Simulation summary

With r2SCAN meta-GGA, we obtain for Nb₄SnB₃ (No. 194) an average Bader volume of Nb of 13.4 Å3, an average Bader volume of Sn of 24.0 Å3 and an average Bader volume of B of 12.3 Å3.
Calculations on ScSnIO₆ (No. 149) with MACE-MPA-0 (machine-learned potential) yield a shear modulus (VRH average) of 63.20 GPa, a Hill-averaged Young's modulus of 165.7 GPa, a second-order elastic constant C11 of 245.4 GPa, a second-order elastic constant C12 of 119.6 GPa, a second-order elastic constant C13 of 111.4 GPa and a second-order elastic constant C33 of 168.5 GPa.
Calculations on Co₃Si (No. 194) with r2SCAN meta-GGA yield a K_0 of 217 GPa.
Calculations on Cu₂ZnSnSe₄(100) (I4̄)/KI(100) (Fm3̄m) with r2SCAN+rVV10 yield a work of separation (WoS) of 0.16 J m⁻², a shortest interatomic distance across the interface of 3.37 angstrom and an interface dipole barrier of 0.14 eV.
With r2SCAN+D4, we obtain for a neutral H interstitial in Ga6Al2NP7 (Pm) (32-atom cell) a theoretical largest eigenvalue gap in the neighborhood of the Fermi level of 0.574 eV and a theoretical E_LUMO − E_HOMO of 0.244 eV.
Calculations on Mo₂Ir₃Zn (No. 123) with DFT-LDA yield a density of electronic states g(E) within roughly 0.2 eV on either side of the Fermi level of 0.548 states/eV per atom.
Calculations on Ba₃Mg₄Ag₄ (No. 71) with r2SCAN meta-GGA yield a color coordinate L* of 84, a CIELAB red-green coordinate a* of 1, a color parameter b* of 2 and a C* of 2.
With r2SCAN meta-GGA, we obtain for a film of Mo₃Pd on amorphous HfO₂ (remark: a learned potential made the glass; this method failed a lab check: effective work function on HfO₂) an effective work function of the metal on the dielectric of 4.093 eV.
With r2SCAN shifted to the HSE06 gap, we obtain for half-Heusler ThNiSn an α_direct at λ = 589 nm of 54 per μm and an ideal solar cell efficiency for a 0.5 μm thick absorber with direct absorption only of 16.9 %.
Calculations on Na₂Cr₃Cl₈ (No. 12) with r2SCAN+U+rVV10 yield a ΔE to next VB (same spin) of 0.00 eV.
With rev-vdW-DF2, we obtain for Co₃Cu₃Ni₂ (No. 10) a theoretical band gap of 0.00 eV.
With r2SCAN meta-GGA, we obtain for a neutral Ir vacancy in YIr4B4 (P42/n) (Ir-rich) an E_f of 2.38 eV.
With HSE06 hybrid DFT, we obtain for K₂NiSnO₄ (No. 5) a theoretical smallest direct band-gap energy E_g,dir of 3.03 eV and a theoretical E_g (with SOC) of 2.97 eV.
Calculations on tau-MnAl (P4/mmm) (+1% uniaxial strain along [100]) with r2SCAN+rVV10 yield a magnetic moment of 1.34 μB per atom.
Calculations on SrCaAs₂O₇ (No. 2) with r2SCAN meta-GGA yield a formation energy relative to the convex hull of 0.0 meV per atom, an E_coh of 4.97 eV per atom and a density ρ of 4.19 g/cm3.
With r2SCAN meta-GGA, we obtain for BaLa₄Au₅ (No. 123) a K_0 of 63 GPa.
With PET-MAD-S 1.6 (machine-learned potential), we obtain for InAl6P6As (R3m) (on the lattice of GaAl6P6As) a lowest zone-center optical phonon frequency (negative if imaginary) of 41.56 1/cm.
With r2SCAN+rVV10, we obtain for KYbBi (No. 129) a mean atomic volume of 39.1 Å³ per atom.
Calculations on La₃RhIn₃Ge₂ (No. 189) with r2SCAN meta-GGA yield a Fermi-level DOS projected onto La 5d orbitals (per eV per La atom) of 0.49, a Fermi-level DOS projected onto La 4f orbitals (per eV per La atom) of 0.058, a Fermi-level DOS projected onto Rh 4d orbitals (per eV per Rh atom) of 0.38, a Fermi-level DOS projected onto In 5s orbitals (per eV per In atom) of 0.056, a Fermi-level DOS projected onto In 5p orbitals (per eV per In atom) of 0.18 and a Fermi-level DOS projected onto Ge 4s orbitals (per eV per Ge atom) of 0.036.
Calculations on ZrTaFeRu (No. 99) with r2SCAN+SOC yield a Zr orbital magnetic moment (spin quantization axis along c) of -0.005 μ_B, a Ta orbital magnetic moment (spin quantization axis along c) of -0.009 μ_B, a Fe orbital magnetic moment (spin quantization axis along c) of 0.042 μ_B and a Ru orbital magnetic moment (spin quantization axis along c) of -0.002 μ_B.
Calculations on Mg3HfPt12 (P4/mmm) with r2SCAN meta-GGA yield a K_0 of 216 GPa.
With r2SCAN meta-GGA, we obtain for Mn5Pd4Au (P4/mmm) an elastic tensor component C11 of 209 GPa, an elastic tensor component C12 of 67.7 GPa, an elastic tensor component C13 of 121 GPa, an elastic tensor component C33 of 205 GPa, an elastic tensor component C44 of 94.9 GPa and an elastic tensor component C66 of 53.4 GPa.
With MACE-MPA-0 (machine-learned potential), we obtain for Mn₃Co₄ (No. 139) a second-order elastic constant C44 of 132.2 GPa, a Poisson's ratio ν_H in the Hill approximation of 0.268, a speed of sound (longitudinal, polycrystalline) of 5.672 km s⁻¹, a transverse elastic wave velocity in the polycrystal of 3.191 km s⁻¹ and a Debye temperature from elastic constants of 464.8 K.
Calculations on an interstitial hydrogen atom in monoclinic As₂Se₃ (No. 14) (at the chemical potential limit most favorable to the defect) with r2SCAN+rVV10 with HSE06 band edges yield a defect formation energy at the valence band maximum (q = +1) of 0.48 eV, a defect formation energy at the valence band maximum (q = 0) of 1.81 eV and a defect formation energy at the valence band maximum (q = -1) of 2.61 eV.
Calculations on B20 CoSi (No. 198) with r2SCAN, with independent particles yield an imaginary part of the film's refractive index at 248 nm of 1.84 and a film n at 248 nm of 3.31.
With GAM, we obtain for PtMn8 (I4/mmm) (remark: doubtful: it includes the strain energy of another functional's geometry) a formation energy per atom of 0.55 eV per atom.
With rVV10, we obtain for HfTaSe₄ (No. 164) a K_0 of 39 GPa.
Calculations on Mg₅CdO₆ (No. 12) with r2SCAN meta-GGA yield a K_0 of 161 GPa.
Calculations on the (3 1 0) facet of Fe₄CoSiB₂ (No. 140) with r2SCAN meta-GGA yield a work function Φ of 4.61 eV.
Calculations on aluminum incorporated on the magnesium sublattice in B8 MgTe (at the chemical potential limit most favorable to the defect) with r2SCAN+rVV10 with HSE06 band edges (remark: further charges may be stable) yield a defect formation energy at the valence band maximum (q = +1) of -0.34 eV and a defect formation energy at the valence band maximum (q = -1) of 2.85 eV.
Calculations on Sc₂CuZn (No. 123) with r2SCAN meta-GGA yield a spectral reflectance R(λ) at 450 nm of 42 %, a spectral reflectance R(λ) at 550 nm of 41 %, a spectral reflectance R(λ) at 633 nm of 44 % and a spectral reflectance R(λ) at 650 nm of 45 %.
With r2SCAN+rVV10, we obtain for LaPb₃(110) (Pm3̄m)/Ba₂ZnN₂(001) (I4/mmm) (remark: this method failed a lab check: work of separation) a work of separation (WoS) of 0.99 J m⁻².